Calculations on GaSc4O [Cmcm, No. 63] with DFT (r2SCAN) yield a phonon-limited resistivity at 300 K along the best direction in r2SCAN, with any correction for spin-orbit coupling of 78.21 μΩ cm.
With DFT (r2SCAN), we obtain for Zn3Ho2Ca [P4/mmm, No. 123] a phonon-limited resistivity at 300 K along the best direction in r2SCAN, with any correction for spin-orbit coupling of 39.56 μΩ cm.